{"formula": "ordered Cd0.25Zn0.75Se0.75Te0.25", "sg": "Cm, No. 8", "xc": "DFT (PBEsol)", "unit-cell volume (16 atoms) [Å³]": 401.4, "volume per atom [Å³]": 25.09}
{"formula": "Sc2NbVO8", "sg": "Amm2, No. 38", "xc": "GAM", "unit-cell volume [Å³]": 339.8, "number of formula units Z": 2}